Calculated properties

V2TaC (P4/nmm) | r2SCAN meta-GGA | calculated density 9.72 g/cm³ | formation energy with respect to competing phases 73 meV per atom | cohesive energy per atom 6.65 eV atom⁻¹ | DOS at EF 0.56 per eV per atom
Ba2NbO9P2F (P21) | r2SCAN meta-GGA | calculated density 4.27 g/cm³ | formation energy with respect to competing phases -10 meV per atom | cohesive energy per atom 5.97 eV atom⁻¹
Zn4FeZr5 (P4/mmm) | r2SCAN meta-GGA | calculated density 7.13 g/cm³
Bi4Te (P-3m1) | GGA-PBEsol | calculated density 9.57 g/cm³ | formation energy with respect to competing phases 45 meV per atom | DOS at EF 0.085 per eV per atom
amorphous Si95Zr5 oxide | r2SCAN+rVV10 (remark: a learned potential made the glass) | mass density (ρ) 2.35 g/cm³
Al4GaRhNi4 (R3m) | HSE06+D3 | calculated density 7.38 g/cm³ | formation energy with respect to competing phases 30 meV per atom
lutetium monogermanide (Cmcm) | r2SCAN meta-GGA | calculated density 9.81 g/cm³ | formation energy with respect to competing phases -26 meV per atom | cohesive energy per atom 4.98 eV atom⁻¹ | DOS at EF 0.38 per eV per atom
Mg3(BO3)2 (Pnnm) | r2SCAN+rVV10 | calculated density 3.13 g/cm³ | formation energy with respect to competing phases -13 meV per atom | cohesive energy per atom 6.12 eV atom⁻¹; vs lab value: density = 3.1 g/cm³ (kotoite, measured specific gravity)
Au3Lu3Sb4 (I-43d) | r2SCAN meta-GGA | calculated density 11.31 g/cm³ | formation energy with respect to competing phases -13 meV per atom | cohesive energy per atom 4.11 eV atom⁻¹
LaRuBiO6 (P312) | r2SCAN meta-GGA | calculated density 6.848 g/cm³ | average nearest-neighbour interatomic distance 2.036 Å | unit cell dimension a 5.481 Å | c-axis lattice parameter 5.079 Å | ⟨dNN⟩ (Ru site, 6-fold coordination) 1.954 Å
BiAlCdTe (R3m) | r2SCAN+rVV10 | calculated density 5.98 g/cm³ | formation energy with respect to competing phases 12 meV per atom | cohesive energy per atom 2.78 eV atom⁻¹
magnesium cyanamide (R-3m) | r2SCAN meta-GGA | calculated density 3.714 g/cm³ | average nearest-neighbour interatomic distance 1.865 Å | unit cell dimension a 2.650 Å | c-axis lattice parameter 14.19 Å | ⟨dNN⟩ (C site, 6-fold coordination) 1.785 Å
amorphous Si68Ge32 oxide | r2SCAN+rVV10 (remark: a learned potential made the glass) | mass density (ρ) 2.668 g/cm³ | tensile modulus 58.603 GPa | mean number of nearest neighbours around a cation 4.025 | avg. bond length 1.661 Å | ΔE_form -2.568 eV atom⁻¹
amorphous Al60La33Mg7 oxynitride with 21% N | r2SCAN+rVV10 (remark: a learned potential made the glass) | mass density (ρ) 4.481 g/cm³ | tensile modulus 113.473 GPa | mean number of nearest neighbours around a cation 5.054 | avg. bond length 2.141 Å | ΔE_form -2.938 eV atom⁻¹
La12ZnAl3 (P4/mmm) | r2SCAN meta-GGA | calculated density 6.10 g/cm³
Y2N (R-3m) | r2SCAN+rVV10 | calculated density 5.07 g/cm³ | formation energy with respect to competing phases 81 meV per atom | cohesive energy per atom 5.77 eV atom⁻¹ | DOS at EF 0.34 per eV per atom